First-principles data

With DFT (r2SCAN), we obtain for Cu2ZnGeSe2S2 [#31] a single-crystal elastic constant C11 of 125 GPa, a single-crystal elastic constant C12 of 53.7 GPa, a single-crystal elastic constant C13 of 40.2 GPa, a single-crystal elastic constant C22 of 117 GPa, a single-crystal elastic constant C23 of 41.5 GPa and a single-crystal elastic constant C33 of 151 GPa. With DFT (r2SCAN), we obtain for intermetallic Ta3VIr4 [#10] a single-crystal elastic constant C46 of 43.5 GPa.